Computed values

Formula; Space group; System; Functional; Result
orthorhombic ScPdAs; Pnma, No. 62; -; HSE06 hybrid DFT; calculated band gap 0.00 eV
Ca3ZnON2; P4/mmm; at 300 K; r2SCAN meta-GGA; "lattice thermal conductivity 9.3 W/(m K); isotopically pure lattice thermal conductivity 9.7 W/(m K); lattice thermal conductivity in 100 nm grains 6.1 W/(m K); lattice thermal diffusivity 4.1 mm²/s; isochoric heat capacity 2.26 MJ/(m³ K); heat capacity weighted anharmonic linewidth percent of frequency 1.7"